1. CdGa4Sb4Se (space group R3m), Sb on Se's site: HSE06 hybrid DFT acceptor level (0/-) above Ev 0.03 eV, acceptor level (0/-) below Ec 0.77 eV
2. CaCo2O4 (space group Pnma), La on Ca's site: DD-RSH-CAM (remark: further charges may be stable) donor level (+/0) above Ev 2.74 eV, donor level (+/0) below Ec 2.62 eV
3. orthorhombic Sm(SeO3)Cl (space group No. 62), N-for-O substitution, 8d: 0.14, 0.58, 0.07: HSE06 hybrid DFT (remark: 4f levels left out) triple donor level (3+/2+) above Ev 0.99 eV, triple donor level (3+/2+) below Ec 5.06 eV, acceptor level (0/-) above Ev 2.30 eV, acceptor level (0/-) below Ec 3.74 eV
4. Cu2CdGeTeS3 (space group Cm), Ge vacancy: HSE06 hybrid DFT double donor level (2+/+) above Ev 0.54 eV, double donor level (2+/+) below Ec 0.66 eV, double acceptor level (-/2-) above Ev 0.96 eV, double acceptor level (-/2-) below Ec 0.24 eV
5. monoclinic SrP2 (space group No. 14), Ge-for-P substitution, site multiplicity 4, Wyckoff letter e, coordinates 0.43 0.6 0.28: HSE06 hybrid DFT donor level (+/0) above Ev 0.18 eV, donor level (+/0) below Ec 1.27 eV, acceptor level (0/-) above Ev 0.69 eV, acceptor level (0/-) below Ec 0.76 eV
6. wurtzite AlN (space group P63mc), C on N's site next to a vacancy of Al: PBE0 (remark: C_N–v_Al(+5) can rearrange into a lower defect; C_N–v_Al(+5) may not be converged; C_N–v_Al(+4) can rearrange into a lower defect; C_N–v_Al(+4) may not be converged; C_N–v_Al can rearrange into a lower defect) transition level (5+/4+) above Ev 0.46 eV
7. 10H-SiC (space group No. 156), vacant C site, 1a position with (x, y, z) = (0, 0, 0.48): HSE06 hybrid DFT double donor level (2+/+) above Ev 1.69 eV, double donor level (2+/+) below Ec 1.21 eV, donor level (+/0) below Ec 1.01 eV, acceptor level (0/-) above Ev 2.83 eV, acceptor level (0/-) below Ec 0.07 eV, double acceptor level (-/2-) above Ev 2.85 eV
8. orthorhombic SrCaMgSbAs (space group No. 36), O-for-Sb substitution: r2SCAN+rVV10 with HSE06 band edges donor level (+/0) above Ev 1.19 eV, donor level (+/0) below Ec 0.37 eV, acceptor level (0/-) above Ev 1.51 eV, acceptor level (0/-) below Ec 0.05 eV
9. LaAgOTe (space group P4/nmm), Te on O's site: HSE06 hybrid DFT (remark: further charges may be stable) donor level (+/0) above Ev 0.17 eV, donor level (+/0) below Ec 2.23 eV, transition level (0/2-) above Ev 2.06 eV, transition level (0/2-) below Ec 0.33 eV
10. kyanite (Al2SiO5), Mg-for-Al substitution, lattice site 2i, frac. coords [0.45, 0.7, 0.7]: DD-RSH-CAM (remark: further charges may be stable) acceptor level (0/-) above Ev 2.25 eV, acceptor level (0/-) below Ec 7.74 eV
11. orthorhombic CaIn2S4 (space group No. 66), In-on-Ca antisite defect: DD-RSH-CAM donor level (+/0) above Ev 1.87 eV, donor level (+/0) below Ec 1.72 eV, acceptor level (0/-) above Ev 1.95 eV, acceptor level (0/-) below Ec 1.64 eV
12. tetragonal Li8N2Te (space group No. 109), Te-on-N antisite defect: DD-RSH-CAM (remark: further charges may be stable) donor level (+/0) above Ev 3.95 eV, donor level (+/0) below Ec 0.03 eV